crystal, space group, system, functional, remark, result, experiment
monoclinic Ag₄P₂S₇, No. 15, "Sr dopant on an Ag site, 8f site at (0.04, 0.22, 0.05)", r2SCAN with HSE06 band edges, -, (+/-) CTL above the VBM 1.66 eV; (+/-) CTL below the CBM 1.24 eV, -
Rb2Pt3S4, Fmmm, Ba on Rb's site, DD-RSH-CAM, further charges may be stable, (+/0) CTL above the VBM 2.60 eV; (+/0) CTL below the CBM 0.43 eV, -
tetragonal Ag₂BeGeS₄, No. 82, Ge vacancy defect, r2SCAN with HSE06 band edges, further charges may be stable, (2+/0) CTL above the VBM 0.83 eV; (2+/0) CTL below the CBM 1.83 eV; (0/-) CTL above the VBM 1.52 eV; (0/-) CTL below the CBM 1.13 eV; (-/2-) CTL above the VBM 1.62 eV; (-/2-) CTL below the CBM 1.04 eV, -
orthorhombic ordered Cd₀.₅Zn₀.₅Se, No. 31, "F dopant on a Se site, Wyckoff position 2a (0, 0.1, 0.61)", HSE06 hybrid DFT, -, (+/-) CTL above the VBM 1.65 eV; (+/-) CTL below the CBM 0.20 eV, -
hexagonal CdTe, No. 181, F dopant on a Te site, r2SCAN+rVV10 with HSE06 band edges, -, (+/0) CTL above the VBM 0.92 eV; (+/0) CTL below the CBM 0.00 eV, "CdTe (F-43m): defect level below the conduction band 13.71 meV (for F, donor, Te site, tentative assignment, photoluminescence)"
monoclinic BiSe₂, No. 12, "N dopant on a Se site, 4i position, fractional coordinates 0.39, 0, 0.93", r2SCAN+rVV10 with HSE06 band edges, -, (+/0) CTL above the VBM 0.13 eV; (+/0) CTL below the CBM 0.90 eV; (0/-) CTL above the VBM 0.41 eV; (0/-) CTL below the CBM 0.62 eV, -
SrGeO3, Pm-3m, O vacancy, HSE06 hybrid DFT, "further charges may be stable; The perfect crystal gains by a distortion that a defect or a carrier set off in another calculation, so it is probably unstable at 0 K, and these numbers are for the undistorted form", (2+/+) CTL above the VBM 1.98 eV; (2+/+) CTL below the CBM 0.02 eV; (+/0) CTL above the VBM 2.01 eV; (+/0) CTL below the CBM 0.00 eV, -
orthorhombic TeO₂, No. 43, O vacancy defect, r2SCAN with HSE06 band edges, further charges may be stable, (2+/+) CTL above the VBM 1.83 eV; (2+/+) CTL below the CBM 2.57 eV; (+/0) CTL above the VBM 1.87 eV; (+/0) CTL below the CBM 2.53 eV, -
orthorhombic Mg₂GaSbN₄, No. 31, "N vacancy defect, Wyckoff position 2a (0, 0.34, 0.13)", DD-RSH-CAM, further charges may be stable, (2+/+) CTL above the VBM 0.58 eV; (2+/+) CTL below the CBM 2.65 eV; (+/0) CTL above the VBM 3.19 eV; (+/0) CTL below the CBM 0.03 eV, -
Li6NBr3, Ibca, "Pm on Li's site, site 16f at 0.18 0.14 0.69", DD-RSH-CAM, 4f levels left out, (2+/+) CTL above the VBM 3.12 eV; (2+/+) CTL below the CBM 1.83 eV; (+/0) CTL above the VBM 3.92 eV; (+/0) CTL below the CBM 1.03 eV; (0/-) CTL above the VBM 4.39 eV; (0/-) CTL below the CBM 0.55 eV, -
BaBi2O4, C2/m, "O vacancy, site 4i at 0.34 0 0.58", HSE06 hybrid DFT, -, (2+/0) CTL above the VBM 2.42 eV; (2+/0) CTL below the CBM 1.30 eV, -
tetragonal Li₄UO₅, No. 87, Co dopant on a U site, HSE06 hybrid DFT, further charges may be stable, (+/2-) CTL above the VBM 1.24 eV; (+/2-) CTL below the CBM 2.79 eV; (2-/3-) CTL above the VBM 2.48 eV; (2-/3-) CTL below the CBM 1.55 eV, -
4H-SiC, -, complex formed by a S dopant on a C site and an O interstitial, r2SCAN meta-GGA, at or just beyond a band edge in HSE06, (0/-) CTL above the VBM 2.71 eV, -
chalcopyrite BeSiN₂, No. 122, Be antisite on the Si site, DD-RSH-CAM, -, (+/0) CTL above the VBM 1.52 eV; (+/0) CTL below the CBM 4.29 eV; (0/-) CTL above the VBM 1.98 eV; (0/-) CTL below the CBM 3.82 eV, -
CaGe2O5, Pbam, "Ca on Ge's site, site 4h at 0.11 0.65 0.5", HSE06 hybrid DFT, further charges may be stable, (0/-) CTL above the VBM 1.55 eV; (0/-) CTL below the CBM 3.32 eV; (-/2-) CTL above the VBM 1.97 eV; (-/2-) CTL below the CBM 2.91 eV, -
rhombohedral GaF₃, No. 167, Zn dopant on a Ga site, DD-RSH-CAM, further charges may be stable, (0/-) CTL above the VBM 4.01 eV; (0/-) CTL below the CBM 8.07 eV, -